Computed values

- tetragonal rutile vanadium dioxide: HSE06 magnetic moment per formula unit 1.00 μB
- GdNiAs [P63/mmc]: r²SCAN net moment 7.20 μB/formula unit
- CdInSnMoO6 [R3]: r2SCAN+U net magnetic moment per f.u. 0.00 μ_B
- tetragonal Mg3Y2Mn [P4/mmm, No. 123]: PBEsol+SOC (remark: another spin order may be lower) magnetic moment 3.26 μB/formula unit
- orthorhombic Mg2MnSe3 [Imm2, No. 44]: BEEF-vdW (remark: other calculations of this phase find no net moment) magnetic moment 5.00 μB per formula unit
- tetragonal CsAgCl2: r2SCAN+rVV10 net magnetic moment 0.00 μB/formula unit
- monoclinic K4Na2Ir2O7 [C2/m, No. 12]: r²SCAN magnetic moment per formula unit 0.00 μB
- rhombohedral CsZrTe2 [R-3m, No. 166]: r2SCAN+rVV10 (remark: the magnetic order is undecided) net magnetisation 0.5 μB per formula unit